{"compound": "Si(111)–Ga interface", "experimental value": "Ga on Si: Schottky barrier for electrons = 0.72 eV (C-V)", "method": "r²SCAN with HSE06 band edges", "n-type Schottky barrier height [eV]": 0.793, "p-type Schottky barrier height [eV]": 0.326}
{"compound": "ScMo2O6", "space_group": "P21", "method": "r²SCAN+U", "second-order elastic constant C11 [GPa]": 320, "second-order elastic constant C12 [GPa]": 185, "second-order elastic constant C13 [GPa]": 144, "second-order elastic constant C22 [GPa]": 274, "second-order elastic constant C23 [GPa]": 168, "second-order elastic constant C33 [GPa]": 360}
{"compound": "SrAu2In3", "space_group": "C2/m", "method": "r²SCAN", "partial DOS of Sr 4d states at EF per eV and Sr atom": 0.38, "partial DOS of Au 5d states at EF per eV and Au atom": 0.076, "partial DOS of In 5s states at EF per eV and In atom": 0.072, "partial DOS of In 5p states at EF per eV and In atom": 0.38}
{"compound": "TlHgUBr6", "space_group": "P-31c, #163", "method": "HSE", "computed smallest direct gap [eV]": 1.31}
{"compound": "C11H14N4O5", "space_group": "P-1, #2", "method": "r²SCAN+rVV10 shifted to the HSE06 gap", "n(589 nm) at 45° from c": 1.66, "refractive index at 589 nm for light polarized at 48° to b": 1.75, "refractive index at 589 nm for light polarized at 43° to b": 1.93}
{"compound": "TiIr", "space_group": "P4/mmm", "system": "-2.4% uniaxial strain along [001], other dimensions held", "method": "r²SCAN", "mean nearest-neighbour distance [Å]": 2.676, "shortest Ir nearest-neighbour distance [Å]": 2.676, "longest Ir–neighbour distance in the first coordination sphere [Å]": 2.920}
{"compound": "AgNiSbS3", "space_group": "P2_12_12_1, #19", "system": "Ni vacancy defect", "method": "HSE", "remark": "further charges may be stable", "trap depth Ec − Et (0/+2) [eV]": 1.52, "trap level Et − Ev (−2/0) [eV]": 0.75, "trap depth Ec − Et (−2/0) [eV]": 0.97}
{"compound": "Au(SeO3)Cl", "space_group": "P-1", "system": "O vacancy, site 2i at 0.34 0.65 0.05, in equilibrium with the phases into which the crystal would decompose", "method": "r²SCAN+rVV10 with HSE06 band edges", "remark": "further charges may be stable", "ΔEf(q = +2) with the Fermi energy at the VBM [eV]": -0.04, "ΔEf(q = +1) with the Fermi energy at the VBM [eV]": 0.41, "ΔEf(q = 0) with the Fermi energy at the VBM [eV]": 1.06}